rhombohedral Al2As5Ga3InP in R3 by hybrid DFT (HSE06) → energy of formation -0.5 eV per atom
Ba4SrO5 in R-3m by hybrid DFT (HSE06) → theoretical band gap 3.5 eV
rock-salt MgO(100) on a rhombohedral GeTe(11-20) substrate, coincidence cell 2 by r2SCAN+rVV10 with HSE06 band edges → valence offset (film less substrate) -1.84 eV, conduction offset (film less substrate) 4.15 eV
monoclinic O3Rb3Tl in C2/m by DFT (r2SCAN) → hole mass (at 5° from [101]) 5.0 m_e, hole mass (along b) 11 m_e, hole mass (at 2° from [10−1]) 15 m_e
triclinic Nb2O9Sr4 in P-1 by DFT (r2SCAN) → theoretical least direct gap 2.20 eV
tetragonal Al3CaZn in I-4m2 by DFT (r2SCAN) → interband ε2 (0.5 eV) 14, interband ε2 (0.75 eV) 32, interband ε2 (1 eV) 34, interband ε2 (1.25 eV) 20, interband ε2 (1.5 eV) 22, interband ε2 (2 eV) 31
trigonal GaNi2Te3 in P-3m1 by r2SCAN+rVV10 → width of hyperbolic range 0.00 eV, mean interband ε2 from 800 to 2500 nm 46
monoclinic FLa4O3SbSe in P2, gap: HSE06, wavelength: 193, period: 100, width: 30, height: 150 by r2SCAN with the gap of HSE06, with independent particles → film's refractive index n at 193 nm 1.97, film's extinction coefficient k at 193 nm 1.46
tetragonal AcF4Na in P4/mmm by r2SCAN shifted to the HSE06 gap → refractive index at 589 nm (across c) 1.49, refractive index at 589 nm (along c) 1.47
ML antimonene/RuAl(110) by r2SCAN+rVV10 with HSE06 band edges (remark: the sheet didn't stay whole; this method failed a lab check: a barrier's change between two contacts, against spectra) → electron barrier 0.87 eV, hole barrier 0.599 eV
hexagonal Br3Np in P63/m by r2SCAN+rVV10 → energy above hull 0.0 meV/atom, cohesive energy 4.29 eV/atom, density 6.65 g/cm³, formation energy with spin-orbit coupling -1.886 eV/atom [lab value: density = 6.62 g/cm³ (α, hexagonal), formation enthalpy = -1.88 eV/atom (hexagonal, 298 K)]
orthorhombic MgNiSi in Pnma by DFT (r2SCAN) → plasma frequency 4.64 eV, rms Fermi velocity 5.67 ×10⁵ m/s, resistivity times mean free path 14.1 ×10⁻¹⁶ Ω m², lowest plasma frequency 3.42 eV, highest plasma frequency 5.64 eV, resistivity times mean free path along best axis 9.88 ×10⁻¹⁶ Ω m²